Simulation summary

When a film of GaAs(100) on CuBr(100), lattice match 2 is calculated with r2SCAN+rVV10, the closest atomic contact across the interface is 2.28 Å.
When a film of Pd₄Se(100) on Pt₂Si(112) is calculated with r2SCAN+rVV10, the minimum distance across the interface d_min is 2.25 Å.
We ran r2SCAN+rVV10 on I4/mcm Hf2Ge(211) on P63/mmc BaNiO3(11-20) and found that its minimum distance across the interface d_min is 1.85 Å and its interfacial dipole energy is -0.06 eV.
When a film of Fe₂O₃(0001) on AlPO₄(0001) is calculated with r2SCAN+rVV10, the minimum distance across the interface d_min is 1.74 Å and the interfacial dipole energy is -3.86 eV.
When a film of LaNi₂(110) on AlAs(110) is calculated with r2SCAN+rVV10, the minimum distance across the interface d_min is 2.30 Å and the interfacial dipole energy is -1.99 eV.
When a film of Ti(0001) on ZnGeP₂(110) is calculated with r2SCAN+rVV10, the minimum distance across the interface d_min is 2.39 Å and the interfacial dipole energy is -0.0789 eV.
When a film of AlN(101̄0) on CuAlS₂(101) is calculated with r2SCAN+rVV10, the minimum distance across the interface d_min is 1.88 Å.
We ran r2SCAN+rVV10 on a film of Cs(110) on Bi₂Ru₂O₇(110) and found that its minimum distance across the interface d_min is 2.70 Å.